DFT results

the amorphous La0.8Sr0.2O1.4/gallium nitride interface was studied in r²SCAN with hybrid band edges (remark: a learned potential made the glass; this method failed a lab check: barrier for electrons), where its electron barrier equals 1.692 eV.

Interstitial Zn in amorphous ZrO2 (mean over sites, Fermi level at the valence band's top, against hcp Zn) was studied in r2SCAN (remark: the same calculation in HSE06 failed its lab check; a learned potential made the glass), where its formation energy (charge +2) equals -3.81 eV, its formation energy (charge +1) equals -0.34 eV and its formation energy (charge 0) equals 2.35 eV.

Within r²SCAN+rVV10, Th2CCl3 in C2/m is found to have an energy above hull of 14 meV/atom, a cohesive energy of 5.94 eV/atom, a density of 6.31 g/cm³ and a formation energy with spin-orbit coupling of -1.873 eV/atom.

Mg3VO4 in P2/c was studied in r²SCAN+U, where its gap slope with pressure equals 39.9 meV/GPa, its theoretical gap slope with log volume equals -6.83 eV, its theoretical least direct gap slope with log volume equals -6.83 eV, its log moment slope with log volume equals 0.19 and its hydrostatic bulk modulus equals 171 GPa.

O incorporated on the P sublattice (O_P) in Ba2GeP2 in P2_1/c (site 4e at 0.24 0.6 0.66) was studied in HSE06, where its transition level above valence band (+1/-1) equals 0.58 eV and its transition level below conduction band (+1/-1) equals 0.36 eV.

Electrons in RbBrO3 in R3m was studied in HSE06+SOC, where its highest power factor over relaxation time (300 K) equals 5.9 ×10¹⁰ W/(m K² s), its highest power factor over relaxation time (600 K) equals 21 ×10¹⁰ W/(m K² s) and its highest power factor over relaxation time (900 K) equals 41 ×10¹⁰ W/(m K² s).

As measured, unstrained YTaO4 (phase not stated) has an optical gap of 5.1 eV (absorbance spectrum). Within HSE06, yttrium tantalate in Cmc2_1 (on the lattice of LaTaO4) is found to have a theoretical band gap of 4.98 eV.

Within PBE0, Ba4Ca2Si3O9(CN2)3 in C2/c is found to have a theoretical band gap of 5.46 eV.

KCu2VS4 in Ama2 was studied in r2SCAN, where its hole mass (along a) equals 1.3 m_e, its hole mass (along c) equals 1.3 m_e and its hole mass (along b) equals 3.5 m_e.

Au2AlInO4 in R-3m was studied in N12, where its formation energy equals -1.31 eV per atom.

ScNi8P2 in C2/m was studied in r2SCAN, where its states at the Fermi level equals 0.65 per eV per atom.

Within PBEsol, Cu3Zn in P-6m2 is found to have a resistivity from phonons at 300 K (in the basal plane) of 3.736 μΩ cm, a resistivity from phonons at 300 K (along c) of 3.115 μΩ cm, an electron-phonon coupling constant λ of 0.230 and an electrons' mean free path at 300 K of 23.43 nm.

Within rev-vdW-DF2, tetragonal scheelite BVO is found to have a formation energy of -2.11 eV per atom.

Within PBEsol, CuNiAl12 in R-3 (-0.5% uniaxial strain along [11-20]) is found to have a density of states within about 0.4 eV of the Fermi level of 0.398 states/eV per atom, an energy relative to the unstrained cell of 0.153 meV/atom and a uniaxial stress, positive in tension of -0.691 GPa.

Within r²SCAN+rVV10, a film of strontium titanate (110) on dysprosium oxide (110) is found to have a work of separation of 1.37 J/m², a shortest distance across of 2.18 Å and an interface dipole of 1.84 eV.

Within r²SCAN+rVV10, a titanium aluminide (101)/indium tantalate (−111) stack (remark: this method failed its lab check) is found to have a work of separation of 2.30 J/m², a work of adhesion (at most twice the metal's surface energy) of 2.30 J/m² and a contact angle of 83 degrees.